Li4BiGaO6 (lithium bismuth gallium oxide) [C2] | r²SCAN + SOC | hole-band spin splitting 3 meV | conduction-band spin splitting 0.00 meV
BeBrCl [Ima2] | r²SCAN + SOC | hole-band spin splitting 7 meV | linear-in-k valence-band spin-splitting parameter 0.11 eV Å | conduction-band spin splitting 0.00 meV
Ca2PtO4 [Cmmm] | r²SCAN + SOC | hole-band spin splitting 0.00 meV | linear-in-k valence-band spin-splitting parameter 0.00 eV Å | conduction-band spin splitting 0.00 meV | linear spin-splitting coefficient of the conduction band 0.00 eV Å
La4Cu4O4SeS3 [P4mm] | r²SCAN + SOC | hole-band spin splitting 0.00 meV | conduction-band spin splitting 0.00 meV
PbAc2At2 [R-3m] | r²SCAN + SOC | hole-band spin splitting 0.00 meV | linear-in-k valence-band spin-splitting parameter 0.00 eV Å | conduction-band spin splitting 0.00 meV | linear spin-splitting coefficient of the conduction band 0.00 eV Å
Ba2CdWO6 (barium cadmium tungsten oxide) [C2/m] | r²SCAN + SOC | hole-band spin splitting 0.00 meV | linear-in-k valence-band spin-splitting parameter 0.00 eV Å | conduction-band spin splitting 0.00 meV | linear spin-splitting coefficient of the conduction band 0.00 eV Å
NaSbH2Cl8 [C2/m] | r²SCAN + SOC | hole-band spin splitting 0.00 meV | linear-in-k valence-band spin-splitting parameter 0.00 eV Å | conduction-band spin splitting 0.00 meV | linear spin-splitting coefficient of the conduction band 0.00 eV Å
TlPt2S3 (thallium platinum sulfide) [R-3m] | r²SCAN + SOC | hole-band spin splitting 0.00 meV | linear-in-k valence-band spin-splitting parameter 0.00 eV Å | conduction-band spin splitting 0.00 meV | linear spin-splitting coefficient of the conduction band 0.00 eV Å
NaPO2F2 [P-1] | r²SCAN + SOC | hole-band spin splitting 0.00 meV | linear-in-k valence-band spin-splitting parameter 0.00 eV Å | conduction-band spin splitting 0.00 meV | linear spin-splitting coefficient of the conduction band 0.00 eV Å
ZnLiPO4 [Pna21] | r²SCAN + SOC | hole-band spin splitting 3 meV | conduction-band spin splitting 0.00 meV
ScBaHS2 [P4/mmm] | r²SCAN + SOC | hole-band spin splitting 0.00 meV | linear-in-k valence-band spin-splitting parameter 0.00 eV Å | conduction-band spin splitting 0.00 meV | linear spin-splitting coefficient of the conduction band 0.00 eV Å
K10Be4O9 [P-1] | r²SCAN + SOC | hole-band spin splitting 0.00 meV | linear-in-k valence-band spin-splitting parameter 0.00 eV Å | conduction-band spin splitting 0.00 meV | linear spin-splitting coefficient of the conduction band 0.00 eV Å
Th(AsO4)Cl [C2/m] | r²SCAN + SOC | hole-band spin splitting 0.00 meV | linear-in-k valence-band spin-splitting parameter 0.00 eV Å | conduction-band spin splitting 0.00 meV | linear spin-splitting coefficient of the conduction band 0.00 eV Å
In5GaF8 [I-4] | r²SCAN + SOC | hole-band spin splitting 5 meV | conduction-band spin splitting 0.00 meV
BaAg2SiO4 [I222] | r²SCAN + SOC | hole-band spin splitting 0.00 meV | conduction-band spin splitting 0.00 meV
Pb2TiO4 (lead titanium oxide) [Pnma] | r²SCAN + SOC | hole-band spin splitting 0.00 meV | linear-in-k valence-band spin-splitting parameter 0.00 eV Å | conduction-band spin splitting 0.00 meV | linear spin-splitting coefficient of the conduction band 0.00 eV Å
C6H14Cl2N8Sn [P21/c] | r²SCAN + SOC | hole-band spin splitting 0.00 meV | linear-in-k valence-band spin-splitting parameter 0.00 eV Å | conduction-band spin splitting 0.00 meV | linear spin-splitting coefficient of the conduction band 0.00 eV Å
RbTl2InBr4 [P2/m] | r²SCAN + SOC | hole-band spin splitting 0.00 meV | linear-in-k valence-band spin-splitting parameter 0.00 eV Å | conduction-band spin splitting 0.00 meV | linear spin-splitting coefficient of the conduction band 0.00 eV Å
monoclinic alite (Ca3SiO5) [Cm] | r²SCAN + SOC | hole-band spin splitting 0.00 meV | conduction-band spin splitting 0.00 meV
BiPaS4 (bismuth protactinium sulfide) [C2/m] | r²SCAN + SOC | hole-band spin splitting 0.00 meV | linear-in-k valence-band spin-splitting parameter 0.00 eV Å | conduction-band spin splitting 0.00 meV | linear spin-splitting coefficient of the conduction band 0.00 eV Å
Ca2Ti2SnO8 (calcium titanium tin oxide) [C2/m] | r²SCAN + SOC | hole-band spin splitting 0.00 meV | linear-in-k valence-band spin-splitting parameter 0.00 eV Å | conduction-band spin splitting 0.00 meV | linear spin-splitting coefficient of the conduction band 0.00 eV Å
marcasite FeS2 [Pnnm] | r²SCAN + SOC | hole-band spin splitting 0.00 meV | linear-in-k valence-band spin-splitting parameter 0.00 eV Å | conduction-band spin splitting 0.00 meV | linear spin-splitting coefficient of the conduction band 0.00 eV Å
BaSb2S4 [Cc] | r²SCAN + SOC | hole-band spin splitting 0.00 meV | linear-in-k valence-band spin-splitting parameter 0.06 eV Å | conduction-band spin splitting 61 meV
KLuBeSe3 (potassium lutetium beryllium selenide) [Cmcm] | r²SCAN + SOC | hole-band spin splitting 0.00 meV | linear-in-k valence-band spin-splitting parameter 0.00 eV Å | conduction-band spin splitting 0.00 meV | linear spin-splitting coefficient of the conduction band 0.00 eV Å
AlP2O6F [C2/c] | r²SCAN + SOC | hole-band spin splitting 0.00 meV | linear-in-k valence-band spin-splitting parameter 0.00 eV Å | conduction-band spin splitting 0.00 meV | linear spin-splitting coefficient of the conduction band 0.00 eV Å
In2HfSe3 (indium hafnium selenide) [P21/m] | r²SCAN + SOC | hole-band spin splitting 0.00 meV | linear-in-k valence-band spin-splitting parameter 0.00 eV Å | conduction-band spin splitting 0.00 meV | linear spin-splitting coefficient of the conduction band 0.00 eV Å
SrHf7O15 (strontium hafnium oxide) [P-1] | r²SCAN + SOC | hole-band spin splitting 0.00 meV | linear-in-k valence-band spin-splitting parameter 0.00 eV Å | conduction-band spin splitting 0.00 meV | linear spin-splitting coefficient of the conduction band 0.00 eV Å
BiAgOSe [Pca21] | r²SCAN + SOC | hole-band spin splitting 54 meV | conduction-band spin splitting 0.00 meV | linear spin-splitting coefficient of the conduction band 0.15 eV Å
Lu(CO3)(OH) [P212121] | r²SCAN + SOC | hole-band spin splitting 10 meV | linear-in-k valence-band spin-splitting parameter 0.06 eV Å | conduction-band spin splitting 7 meV
CsLiYBr5 (cesium lithium yttrium bromide) [C2/c] | r²SCAN + SOC | hole-band spin splitting 0.00 meV | linear-in-k valence-band spin-splitting parameter 0.00 eV Å | conduction-band spin splitting 0.00 meV | linear spin-splitting coefficient of the conduction band 0.00 eV Å
KBiBeF6 (potassium bismuth beryllium fluoride) [P21/m] | r²SCAN + SOC | hole-band spin splitting 0.00 meV | linear-in-k valence-band spin-splitting parameter 0.00 eV Å | conduction-band spin splitting 0.00 meV | linear spin-splitting coefficient of the conduction band 0.00 eV Å
C4H12N4O7Zn [P-1] | r²SCAN + SOC | hole-band spin splitting 0.00 meV | linear-in-k valence-band spin-splitting parameter 0.00 eV Å | conduction-band spin splitting 0.00 meV | linear spin-splitting coefficient of the conduction band 0.00 eV Å